Li₃MnFe₄O₈ (space group P4̄2m) | r2SCAN | net magnetic moment: 0.53 μB/formula unit
LuRh₂As₂ (space group I4/mmm) | r2SCAN | total spin moment: 0.00 μB/formula unit